Computed values

r2SCAN+D4 run on AgS2 (Cc), V_{Ag}× center (site 2 of 2), 36-atom cell, S-rich finished: formation energy = 0.90 eV
DFT (r2SCAN) run on ScBiO3 (R-3), V_{Bi}× center, 30-atom cell, from the pure elements finished: formation energy = 4.19 eV